Simulation summary

r2SCAN + SOC gives holes in SrZrSe3 (space group Pnma) (remark: The undoped crystal's own electrons and holes change the coefficient by 10 μV/K or more up to 10¹⁸ per cm³ at 600 K and up to 10¹⁹ at 900 K, and the second set's often at heavier doping and lower temperature too. Those values hang on the gap, and on giving electrons and holes the same relaxation time. r2SCAN usually makes a gap too narrow. HSE06 gives these bands a gap of 0.69 eV) a S at carrier concentration 1e+18 cm⁻³ and T = 600 K of 212 uV/K, a S at carrier concentration 1e+19 cm⁻³ and T = 600 K of 297 uV/K, a S at carrier concentration 1e+20 cm⁻³ and T = 600 K of 139 uV/K and a S at carrier concentration 1e+21 cm⁻³ and T = 600 K of 49 uV/K.

HSE06 + SOC predicts that holes in Ag2MoO4 (space group Fd-3m) has a S at carrier concentration 1e+18 cm⁻³ and T = 600 K of 783 uV/K, a S at carrier concentration 1e+19 cm⁻³ and T = 600 K of 585 uV/K, a S at carrier concentration 1e+20 cm⁻³ and T = 600 K of 389 uV/K and a S at carrier concentration 1e+21 cm⁻³ and T = 600 K of 212 uV/K.

HSE06 + SOC gives holes in the valence band of cubic spinel germanium(IV) nitride a S at carrier concentration 1e+18 cm⁻³ and T = 600 K of 828 uV/K, a S at carrier concentration 1e+19 cm⁻³ and T = 600 K of 630 uV/K, a S at carrier concentration 1e+20 cm⁻³ and T = 600 K of 431 uV/K and a S at carrier concentration 1e+21 cm⁻³ and T = 600 K of 236 uV/K.

HSE06 + SOC gives holes in the valence band of spinel magnesium scandium selenide a S at carrier concentration 1e+18 cm⁻³ and T = 600 K of 599 uV/K, a S at carrier concentration 1e+19 cm⁻³ and T = 600 K of 401 uV/K, a S at carrier concentration 1e+20 cm⁻³ and T = 600 K of 212 uV/K and a S at carrier concentration 1e+21 cm⁻³ and T = 600 K of 73 uV/K.

r2SCAN + SOC gives electrons in Hg3SeS2 (space group Cc) (remark: The undoped crystal's own electrons and holes change the coefficient by 10 μV/K or more up to 10¹⁸ per cm³ at 300 K, up to 10¹⁹ at 600 K and up to 10¹⁹ at 900 K, and the second set's often at heavier doping and lower temperature too. Those values hang on the overlap, and on giving electrons and holes the same relaxation time. r2SCAN can close a real gap) a S at carrier concentration 1e+18 cm⁻³ and T = 600 K of -42 uV/K and a S at carrier concentration 1e+19 cm⁻³ and T = 600 K of -69 uV/K.

HSE06 + SOC predicts that holes in the valence band of Li₃ScB₂O₆ (space group #14) has a S at carrier concentration 1e+18 cm⁻³ and T = 600 K of 790 uV/K, a S at carrier concentration 1e+19 cm⁻³ and T = 600 K of 591 uV/K, a S at carrier concentration 1e+20 cm⁻³ and T = 600 K of 394 uV/K and a S at carrier concentration 1e+21 cm⁻³ and T = 600 K of 200 uV/K.

HSE06 + SOC gives electrons in BiAl2Se4 (space group P4/nnc) a S at carrier concentration 1e+18 cm⁻³ and T = 600 K of -693 uV/K, a S at carrier concentration 1e+19 cm⁻³ and T = 600 K of -495 uV/K, a S at carrier concentration 1e+20 cm⁻³ and T = 600 K of -295 uV/K and a S at carrier concentration 1e+21 cm⁻³ and T = 600 K of -85 uV/K.

r2SCAN + SOC predicts that holes in the valence band of CuCaAs (space group #194) (remark: The undoped crystal's own electrons and holes change the coefficient by 10 μV/K or more up to 10¹⁹ per cm³ at 300 K, up to 10¹⁹ at 600 K and up to 10²⁰ at 900 K, and the second set's often at heavier doping and lower temperature too. Those values hang on the gap, and on giving electrons and holes the same relaxation time. r2SCAN usually makes a gap too narrow. HSE06 gives these bands a gap of 0.48 eV) has a S at carrier concentration 1e+18 cm⁻³ and T = 600 K of 60 uV/K, a S at carrier concentration 1e+19 cm⁻³ and T = 600 K of 87 uV/K and a S at carrier concentration 1e+20 cm⁻³ and T = 600 K of 104 uV/K.